compound, symmetry, case, method, DC dielectric constant specified in the AMSET settings, effective polar phonon energy [meV]
Ag2 Al1 B1 S4, I-4, -, phonons at Γ and the response to a field (r2SCAN), 8.5, 39
monoclinic barium bismuthate, C2/m, "temperature: 900, bands: hse06, carriers: holes, doping: 19", phonons at Γ and the response to a field (r2SCAN), 34.7, 43
Be1 Hg2 Te3, Cmc2_1, -, phonons at Γ and the response to a field (r2SCAN), 16.6, 13
chalcopyrite cadmium silicon arsenide, -, -, phonons at Γ and the response to a field (r2SCAN+rVV10), 13.6, 26